Computed values

* BaU4O10 in I4/mmm, #139: r2SCAN+U Drude plasma frequency 0.97 eV, RMS Fermi velocity 1.59 ×10⁵ m/s, λ × ρ_0 87.4 ×10⁻¹⁶ Ω m², min. plasma freq. 0.11 eV, ω_p,max 1.18 eV, figure of merit ρλ along the optimal transport axis 58.5 ×10⁻¹⁶ Ω m²
* La2AuIn in Fm-3m: r²SCAN cell volume per atom 29 A^3/atom
* W2MoSiC4 in P3m1, #156: GGA-PBEsol E_form 0.4 eV/atom
* Ca2InN in Cmcm: r²SCAN root-mean-square displacement of Ca along one axis at 298 K 0.089 angstrom, root-mean-square displacement of In along one axis at 298 K 0.146 angstrom, root-mean-square displacement of N along one axis at 298 K 0.091 angstrom
* Ca3NiCu3 in C2/m: r²SCAN ρ × λ (worst axis) 30.7 ×10⁻¹⁶ Ω m²
* Ca3SnO(100)/Ag2SiS3(001): r2SCAN+rVV10 separation work 1.40 J m⁻², shortest interfacial contact distance 2.12 angstrom, interface dipole -1.56 eV
* Nd3TaO7 in Cmcm, #63: r²SCAN modulus of elasticity in shear 82.3 GPa, Young's modulus 207 GPa, Poisson ratio 0.26, mass density 7.63 g cm⁻³, hydrostatic bulk modulus 136 GPa, A_U 0.31
* V5As3(110) in I4/mcm, #140, terminated by a half layer of As over 2 V: r²SCAN surface energy σ 1.1 J m⁻²
* Ca5Mg4Si4 in I4/m, #87: r²SCAN total magnetic moment per atom 0.0 Bohr magnetons per atom
* GaCr(BO3)2 in R-3, at 600 K: r2SCAN+U lattice heat conductivity 11 W/m-K, lattice thermal conductivity without isotope scattering 11 W/m-K, lattice thermal conductivity at a grain size of 100 nm 7.8 W/m-K, thermal diffusivity α (lattice only) 2.7 mm²/s, heat capacity at constant volume (C_v) 4.01 MJ/(m³ K), C_v-weighted anharmonic phonon linewidth as % of frequency 1.8
* ordered Cd0.25Zn0.75O in R3m, #160, -1.6% biaxial strain in the (11-20) plane: SevenNet-l3i5 (machine-learned potential) strain-induced change in total energy 3.881 meV per atom, average in-plane normal stress (+ tensile, − compressive) -2.843 GPa
* lanthanum oxyorthosilicate in C2/c, #15: r²SCAN number of electrons in occupied 2p states per O atom 4.9, normalized first moment of the occupied O 2p projected density of states about the VBM -1.78 eV
* indium β-alumina (InAl11O17): r2SCAN + spin-orbit coupling r2SCAN band gap with spin-orbit coupling 4.03 eV
* Y4CO3 in P2/c: r²SCAN EFG V_zz (C) 0.14 ×10²¹ V/m², EFG asymmetry (C) 0.67
* CrVS3 in P21/m, at 600 K: r²SCAN third-order force as a percentage of the second-order force for classical thermal displacements 23, percent 4-phonon contribution to τ⁻¹ of heat-carrying phonons 6, coherences' conductivity κ_C as a percentage of total lattice thermal conductivity 4
* ordered Sn0.5Ge0.5Se2 in P-42c, #112: r2SCAN+rVV10 B/G 2.26, longitudinal sound velocity 2.92 km/s, shear wave velocity 1.54 km/s, average speed of sound 1.73 km/s, θ_Debye 168 K, lower limit of lattice thermal conductivity 0.36 W/m-K